When wurtzite zinc sulfide is calculated with DFT-PBE, the volume of the unit cell (Z = 2) is 80.78 Å³.
We ran DFT-r2SCAN on HgSn₄Se₄ (space group No. 121) and found that its volume of the unit cell is 625.3 Å³ and its number of atoms in the cell is 18.